{"formula": "interface of SrZr0.25Sn0.75O3 with Sr0.5Pb0.5Zr0.5Ti0.5O3 on Sr0.5Pb0.5Zr0.5Ti0.5O3(001)", "xc": "a dielectric-dependent hybrid + SOC", "hole barrier from the first layer into the second [eV]": -1.572, "calculated first layer's gap [eV]": 5.481, "calculated second layer's gap [eV]": 3.277}
{"formula": "interface of PbTiO3 with LaScO3 on NdScO3(001)", "xc": "a dielectric-dependent hybrid + SOC", "hole barrier from the first layer into the second [eV]": 1.137, "calculated first layer's gap [eV]": 2.327, "calculated second layer's gap [eV]": 6.184}
{"formula": "interface of Y0.5Bi0.5InO3 with PbTiO3 on PbTiO3(001)", "xc": "a dielectric-dependent hybrid + SOC", "hole barrier from the first layer into the second [eV]": -0.137, "calculated first layer's gap [eV]": 4.193, "calculated second layer's gap [eV]": 2.467}
{"formula": "interface of ZnSe with Ge on GaAs(110)", "xc": "HSE06 + SOC", "hole barrier from the first layer into the second [eV]": -1.55, "calculated first layer's gap [eV]": 2.32, "calculated second layer's gap [eV]": 0.711, "expt.": "the interface of Ge with ZnSe: valence band offset 1.56 eV (in size, (110) face, no intralayer, photoemission)"}
{"formula": "PbTiO3/K0.5Ag0.5Ta0.5Sb0.5O3 on GdScO3(001)", "xc": "a dielectric-dependent hybrid + SOC", "hole barrier from the first layer into the second [eV]": 1.195, "calculated first layer's gap [eV]": 2.424, "calculated second layer's gap [eV]": 4.778}
{"formula": "interface of LaAl0.5Sc0.5O3 with Ba0.5Sr0.5Ti0.25Ge0.75O3 on LaGaO3(001)", "xc": "a dielectric-dependent hybrid + SOC", "hole barrier from the first layer into the second [eV]": 0.0206, "calculated first layer's gap [eV]": 6.49, "calculated second layer's gap [eV]": 3.78}
{"formula": "interface of ZnTe with InAs on InAs(110)", "xc": "HSE06 + SOC", "hole barrier from the first layer into the second [eV]": -0.123, "calculated first layer's gap [eV]": 1.99, "calculated second layer's gap [eV]": 0.300}
{"formula": "interface of Al0.4375Ga0.5625As with Hg0.4375Zn0.5625S0.5625Se0.4375 on In0.6875Al0.3125P(110)", "xc": "HSE06 + SOC", "hole barrier from the first layer into the second [eV]": 0.663, "calculated first layer's gap [eV]": 1.59, "calculated second layer's gap [eV]": 1.34}
{"formula": "interface of In0.25Al0.75As0.125P0.875 with In0.0625Al0.9375P0.6875Sb0.3125 on GaAs(001)", "xc": "HSE06 + SOC", "hole barrier from the first layer into the second [eV]": -0.647, "calculated first layer's gap [eV]": 2.021, "calculated second layer's gap [eV]": 1.415}
{"formula": "interface of β-Ga2O3 with β-AlGaO3 on β-AlGaO3(−201)", "xc": "a dielectric-dependent hybrid + SOC", "remark": "this method failed a lab check: barrier for holes", "hole barrier from the first layer into the second [eV]": 0.221}
{"formula": "interface of In0.1875Al0.625Ga0.1875As0.5P0.5 with Ge on Ge(110)", "xc": "HSE06 + SOC", "hole barrier from the first layer into the second [eV]": -1.237, "calculated first layer's gap [eV]": 2.035, "calculated second layer's gap [eV]": 0.716}
{"formula": "interface of PbSnO3 with Sr0.5Pb0.5SnO3 on Sr0.5Pb0.5SnO3(001)", "xc": "a dielectric-dependent hybrid + SOC", "hole barrier from the first layer into the second [eV]": 0.150, "calculated first layer's gap [eV]": 3.000, "calculated second layer's gap [eV]": 3.290}
{"formula": "interface of La0.5Bi0.5ScO3 with K0.5Ag0.5TaO3 on K0.5Ag0.5TaO3(001)", "xc": "a dielectric-dependent hybrid + SOC", "hole barrier from the first layer into the second [eV]": 0.658, "calculated first layer's gap [eV]": 3.786, "calculated second layer's gap [eV]": 3.584}
{"formula": "interface of GaSb with Cd0.4375Mg0.5625Se on GaSb(110)", "xc": "HSE06 + SOC", "hole barrier from the first layer into the second [eV]": 1.989, "calculated first layer's gap [eV]": 0.593, "calculated second layer's gap [eV]": 2.331}
{"formula": "interface of β-Al0.25Ga1.75O3 with β-AlGaO3 on β-Ga2O3(010)", "xc": "a dielectric-dependent hybrid + SOC", "remark": "this method failed a lab check: barrier for holes", "hole barrier from the first layer into the second [eV]": 0.0517}
{"formula": "Al0.4375Ga0.5625As/Ge on Al0.3125Ga0.6875As(110)", "xc": "HSE06 + SOC", "hole barrier from the first layer into the second [eV]": -0.881, "calculated first layer's gap [eV]": 1.91, "calculated second layer's gap [eV]": 0.700}
{"formula": "interface of Ge with Si0.53125Ge0.40625Sn0.0625 on Si0.25Ge0.75(001)", "xc": "HSE06 + SOC", "hole barrier from the first layer into the second [eV]": 0.400, "calculated first layer's gap [eV]": 0.704, "calculated second layer's gap [eV]": 0.873}
{"formula": "interface of In0.25Al0.75As0.375P0.625 with Al0.5Ga0.5As on In0.5625Al0.4375P(001)", "xc": "HSE06 + SOC", "hole barrier from the first layer into the second [eV]": -0.360, "calculated first layer's gap [eV]": 1.907, "calculated second layer's gap [eV]": 1.890}
{"formula": "interface of BiInO3 with LaScO3 on Ba0.5Sr0.5Zr0.5Sn0.5O3(001)", "xc": "a dielectric-dependent hybrid + SOC", "hole barrier from the first layer into the second [eV]": 0.861, "calculated first layer's gap [eV]": 3.39, "calculated second layer's gap [eV]": 6.06}
{"formula": "interface of La0.5Y0.5ScO3 with KTaO3 on La0.5Y0.5ScO3(001)", "xc": "a dielectric-dependent hybrid + SOC", "hole barrier from the first layer into the second [eV]": 0.013, "calculated first layer's gap [eV]": 6.313, "calculated second layer's gap [eV]": 3.753}
{"formula": "interface of Sr0.5Pb0.5HfO3 with BiScO3 on SrSn0.75Ti0.25O3(001)", "xc": "a dielectric-dependent hybrid + SOC", "hole barrier from the first layer into the second [eV]": 0.099, "calculated first layer's gap [eV]": 4.088, "calculated second layer's gap [eV]": 3.504}
{"formula": "interface of Zn0.1875Mg0.8125S with GaAs0.625P0.375 on GaAs0.625P0.375(110)", "xc": "HSE06 + SOC", "hole barrier from the first layer into the second [eV]": -2.295, "calculated first layer's gap [eV]": 4.230, "calculated second layer's gap [eV]": 1.818}
{"formula": "interface of In0.0625Al0.875Ga0.0625N with In0.1875Al0.375Ga0.4375N on GaN(0001)", "xc": "HSE06 + SOC", "remark": "this method failed a lab check: barrier for holes", "hole barrier from the first layer into the second [eV]": -0.427}
{"formula": "interface of SrHf0.5Ge0.5O3 with PbHfO3 on NdScO3(001)", "xc": "a dielectric-dependent hybrid + SOC", "hole barrier from the first layer into the second [eV]": -1.05, "calculated first layer's gap [eV]": 6.81, "calculated second layer's gap [eV]": 3.10}